Computed values

* F$_{6}$WY in Fm-3m: mBEEF cell volume 597.8 Å³, number of formula units Z 4
* Cl$_{4}$K$_{2}$Ra in Cmcm: r²SCAN+rVV10 cell volume (28 atoms) 917.3 Å³
* Hf$_{2}$Pb in I4/mmm: PBEsol cell volume (Z = 2) 136.7 Å³, volume per atom 22.78 Å³
* perovskite YGaO3 in Pnma: r2SCAN cell volume 219.5 Å³, number of atoms in the cell 20
* Pb$_{3}$S$_{7}$Zr$_{2}$ in I4/mmm: SevenNet-0 (machine-learned potential) cell volume (Z = 2) 607.6 Å³, volume per atom 25.32 Å³
* ScAuSn in P63/mmc: PBEsol cell volume 121.4 Å³, number of formula units Z 2
* tetragonal GeP: PET-OMAD-S (machine-learned potential) cell volume (4 atoms) 70.09 Å³
* Zn7Si3O12Te in P-43n: r2SCAN cell volume (46 atoms) 645.8 Å³, volume per atom 14.04 Å³
* KSbTe2 in P4mm: PBEsol cell volume (4 atoms) 153.7 Å³
* Co$_{15}$Eu$_{2}$Ga$_{2}$ in R-3m: PBE+U cell volume (hexagonal axes, 57 atoms) 762.1 Å³
* NiCuAs in P4/nmm: PBEsol cell volume (Z = 2) 78.08 Å³, volume per atom 13.01 Å³
* CoFe$_{2}$Pt in Pmm2: PBE cell volume (12 atoms) 153.0 Å³